DFT results

Compound  Space group  Case  Theory  Remark  Result
IrPb2  Fm-3m  -  BEEF-vdW  -  N(E) within ~0.2 eV of E$_{F}$ 0.458 states/eV per atom; mean Fermi speed 7.080 10⁵ m/s; shear modulus (VRH average) 23.26 GPa; polycrystalline Young's modulus (Hill) 63.17 GPa; second-order elastic constant C$_{11}$ 119.6 GPa; second-order elastic constant C$_{12}$ 51.55 GPa
(10$\bar{1}$0) Zr$_{2}$TiAl$_{3}$ surface  P6$_{3}$/mmc, no. 194  9.3 Å film  DFT (PBEsol)  -  N(E) within ~0.2 eV of E$_{F}$ 1.057 states/eV per atom
VZnGa  P6$_{3}$/mmc, no. 194  -  HSE06 hybrid DFT  -  N(E) within ~0.2 eV of E$_{F}$ 0.409 states/eV per atom; electron spin polarization in an energy window around E$_{F}$ -27.91 %; largest on-site spin moment 2.409 Bohr magnetons
PbCuPt2O6  Cmmm  on the lattice of PbPdPt2O6  DFT-LDA  doubtful: the average over energy may be far from the value at the Fermi level itself, and can even change the other way  N(E) within ~0.2 eV of E$_{F}$ 0.635 states/eV per atom
Pd$_{2}$CuIn  P4/mmm, no. 123  -  TM  -  N(E) within ~0.2 eV of E$_{F}$ 0.217 states/eV per atom; mean Fermi speed 6.152 10⁵ m/s
SrYAg$_{2}$  P4/mmm, no. 123  on the lattice of SrCaAg2  MS-B86bl  doubtful: the average over energy may be far from the value at the Fermi level itself, and can even change the other way  N(E) within ~0.2 eV of E$_{F}$ 0.871 states/eV per atom
TiRu$_{2}$Si  -  (110) thin film, about 15 Å thick, with Ge for the outermost Si  WC  -  N(E) within ~0.2 eV of E$_{F}$ 0.313 states/eV per atom
VPd$_{3}$  Pm$\bar{3}$m, no. 221  -  r²SCAN+SOC  doubtful: the cells may be in different spin or electronic states, so their differences needn't come from the stated change  N(E) within ~0.2 eV of E$_{F}$ 1.187 states/eV per atom; largest on-site spin moment 1.690 Bohr magnetons
TaW$_{2}$B$_{6}$  R$\bar{3}$m, no. 166  -  WC  -  N(E) within ~0.2 eV of E$_{F}$ 0.302 states/eV per atom
(100) WRh$_{3}$ surface  I4/mmm, no. 139  3.8 Å film  SOGGA  -  N(E) within ~0.2 eV of E$_{F}$ 1.349 states/eV per atom
Sc$_{4}$Zr$_{2}$In$_{2}$ON  I4/mmm, no. 139  -  PBEsol+SOC  -  N(E) within ~0.2 eV of E$_{F}$ 0.662 states/eV per atom
BaNiPb2  Cmcm  +1% uniaxial strain along [100]  r2SCAN meta-GGA  -  N(E) within ~0.2 eV of E$_{F}$ 0.648 states/eV per atom; energy difference ΔE with respect to the unstrained lattice 0.476 meV atom⁻¹; uniaxial tensile stress (negative in compression) 0.526 GPa
Sr3Al2SnGe  Imm2  (100) surface, 8.7 Å film  r2SCAN meta-GGA  doubtful  N(E) within ~0.2 eV of E$_{F}$ 0.346 states/eV per atom
TiAl3-type TaPd$_{3}$  -  -  r²SCAN+SOC  -  N(E) within ~0.2 eV of E$_{F}$ 0.337 states/eV per atom; mean Fermi speed 5.524 10⁵ m/s
TiFeNiAl  F$\bar{4}$3m, no. 216  +4.5% biaxial strain in the (001) plane  PBEsol+SOC  -  N(E) within ~0.2 eV of E$_{F}$ 0.738 states/eV per atom; largest on-site spin moment 0.273 Bohr magnetons; largest orbital moment magnitude on any atom 0.009 Bohr magnetons
Ti$_{3}$Pd$_{5}$  P4/mmm, no. 123  +1.6% biaxial strain in the (110) plane  r2SCAN meta-GGA  -  N(E) within ~0.2 eV of E$_{F}$ 0.656 states/eV per atom; energy difference ΔE with respect to the unstrained lattice 7.215 meV atom⁻¹; average of the two in-plane principal stresses (tension taken as positive) 4.517 GPa
Nb$_{8}$Pt  Fmmm, no. 69  -  DFT-LDA  -  N(E) within ~0.2 eV of E$_{F}$ 0.819 states/eV per atom
Ni3Cu  Pmm2  -  DFT-LDA  -  N(E) within ~0.2 eV of E$_{F}$ 1.445 states/eV per atom; mean Fermi speed 1.873 10⁵ m/s; electron spin polarization in an energy window around E$_{F}$ -67.26 %; largest on-site spin moment 0.490 Bohr magnetons; magnetocrystalline anisotropy per atom (positive favours an easy axis over an easy plane) -0.018 meV atom⁻¹; magnetocrystalline anisotropy energy density (positive for an easy axis) -0.282 MJ/m³
TaCuGe  P4/nmm, no. 129  -  DFT (PBEsol)  -  N(E) within ~0.2 eV of E$_{F}$ 0.208 states/eV per atom; shear modulus (VRH average) 76.56 GPa; polycrystalline Young's modulus (Hill) 202.8 GPa; second-order elastic constant C$_{11}$ 269.0 GPa; second-order elastic constant C$_{12}$ 184.1 GPa; second-order elastic constant C$_{13}$ 135.2 GPa
Ta$_{2}$Ru$_{4}$CoNi  P4/mmm, no. 123  -  DFT (PBEsol)  -  N(E) within ~0.2 eV of E$_{F}$ 1.006 states/eV per atom
PbTe3  P4/mmm  -  AM05  doubtful: the k-mesh, or the interpolation on it, may be too coarse  N(E) within ~0.2 eV of E$_{F}$ 0.428 states/eV per atom; mean Fermi speed 10.78 10⁵ m/s
V2In  I4/mmm  +1.5% uniaxial strain along [001]  DFT (PBEsol)  -  N(E) within ~0.2 eV of E$_{F}$ 0.706 states/eV per atom; mean Fermi speed 3.489 10⁵ m/s; directionally averaged bare plasma frequency 4.060 eV; in-plane Drude plasma frequency 4.760 eV; directionally averaged resistivity–mean free path product 12.27 10⁻¹⁶ Ω m²; in-plane ρλ product 8.906 10⁻¹⁶ Ω m²
Hf$_{3}$AuAl$_{3}$Si$_{2}$  P$\bar{6}$2m, no. 189  -  rVV10  -  N(E) within ~0.2 eV of E$_{F}$ 0.545 states/eV per atom
HfV$_{2}$N$_{2}$  Immm, no. 71  -  DFT (PBEsol)  -  N(E) within ~0.2 eV of E$_{F}$ 0.593 states/eV per atom; shear modulus (VRH average) 132.6 GPa; polycrystalline Young's modulus (Hill) 336.8 GPa; ν$_{H}$ 0.270; longitudinal wave speed c$_{L}$ in a polycrystal 6.820 km s⁻¹; S-wave velocity of the polycrystalline material 3.829 km s⁻¹